Simulation summary

Crystal & Symmetry & Case & observed & Method & Result \\
\hline
monoclinic BaCO$_{3}$ & P2$_{1}$/m, #11 & at 8 GPa & BaCO3 (aragonite type, Pnma) at ambient pressure: refractive index = 1.62 (average over the principal directions) & HSE06+BSE & binding energy E$_{bind}$ of the lowest momentum-direct exciton 2.094 eV; index of refraction at 589 nm (excitons included) 1.916 \\
Mg$_{2}$CdZnO$_{4}$ & I$\bar{4}$2m, #121 & - & - & r²SCAN & hole effective mass m$_{h}$* in the (001) plane 2.0 mₑ; m$_{h}$* along c 3.7 mₑ \\
RbBi2Br7 & P-1 & - & - & r2SCAN+rVV10 & conduction-band density-of-states effective mass 3.9 mₑ; electron effective density of states (Nc) at room temperature 2e+20 per cm³; gap to the next-higher conduction band 0.00 eV; m$_{h}$* 4.8 mₑ; valence-band density-of-states effective mass 4.7 mₑ; N$_{V}$ (300 K) 2.6e+20 per cm³ \\
CuAl & Pmma, #51 & (101) surface plane, Al termination above Cu & - & r²SCAN & surface energy γ 1.30 J m⁻² \\